{"formula": "CoO8P2Sb", "sg": "#2", "case": "121Sb nuclear gamma resonance (NGR) spectrum", "xc": "r2SCAN meta-GGA", "average Mössbauer isomer shift (IS) referenced to InSb [mm/s]": -0.29}
{"formula": "strontium magnesium copper antimonide Sr3Mg2Cu2Sb4", "sg": "#164", "case": "121Sb nuclear gamma resonance (NGR) spectrum", "xc": "r2SCAN+rVV10", "average Mössbauer isomer shift (IS) referenced to InSb [mm/s]": 1.76}
{"formula": "heteromorphite (Pb7S19Sb8)", "case": "121Sb nuclear gamma resonance (NGR) spectrum", "xc": "r2SCAN+rVV10", "average Mössbauer isomer shift (IS) referenced to InSb [mm/s]": -4.97}
{"formula": "Sr2Pt4ZnSb3", "sg": "P-4m2", "case": "121Sb Mössbauer spectrum", "xc": "r2SCAN meta-GGA", "average Mössbauer isomer shift (IS) referenced to InSb [mm/s]": 1.67}
{"formula": "barium rhodium palladium antimonide BaRhPdSb2", "sg": "#129", "case": "121Sb nuclear gamma resonance (NGR) spectrum", "xc": "r2SCAN meta-GGA", "average Mössbauer isomer shift (IS) referenced to InSb [mm/s]": 0.38}
{"formula": "barium gallium antimonide Ba3GaSb3", "sg": "#62", "case": "121Sb nuclear gamma resonance (NGR) spectrum", "xc": "r2SCAN+rVV10", "average Mössbauer isomer shift (IS) referenced to InSb [mm/s]": 0.62}
{"formula": "Ba3Cu2Sb4", "sg": "C2/m", "case": "121Sb Mössbauer spectrum", "xc": "r2SCAN+rVV10", "average Mössbauer isomer shift (IS) referenced to InSb [mm/s]": 0.27}